DFT results

With r2SCAN+rVV10, we obtain for BeCsSb (I4/mmm) a volume of 38.2 Å³ per atom.
With r²SCAN, we obtain for Ga2RuCa2 (Immm) an absorption of a small sphere in water (400 to 700 nm) of 18 μm²/μm³ and an absorption of a small sphere in water (700 to 1350 nm) of 5.3 μm²/μm³.
Calculations on CsCuCl3 (C2/m) with r2SCAN+rVV10 yield a density of 3.85 g/cm³.
Calculations on C-type vanadium(III) metaphosphate with r2SCAN+U yield an electron density of states mass of 7.6 m_e, an effective density of conduction states at 300 K of 5.2e+20 per cm³, a distance to the next conduction band of its spin of 0.00 eV, a distance to the conduction bottom of the other spin of 1.24 eV, a hole mass of 12 m_e and a hole density of states mass of 5.2 m_e.
With r²SCAN, we obtain for La6RhIr2Au (R3) a states at the Fermi level per eV per atom of its element (La 5d) of 0.68, a states at the Fermi level per eV per atom of its element (La 4f) of 0.067, a states at the Fermi level per eV per atom of its element (Rh 4d) of 0.12, a states at the Fermi level per eV per atom of its element (Ir 5d) of 0.13 and a states at the Fermi level per eV per atom of its element (Au 5d) of 0.035.
With PBEsol, we obtain for BiBaPO6 (P312) a mean electron effective mass of 0.47 electron masses.
Calculations on MgAg (110) [Pm-3m] grown on Nb2O5 (001) [C2/c] with r2SCAN+rVV10 yield a shortest distance across of 1.93 Å and an interface dipole of -1.00 eV.
Calculations on NiLi5F8 (Cmmm) with r2SCAN+U yield a mean Bader basin volume (Li) of 2.9 Å³, a mean Bader basin volume (Ni) of 6.9 Å³ and a mean Bader basin volume (F) of 14.0 Å³.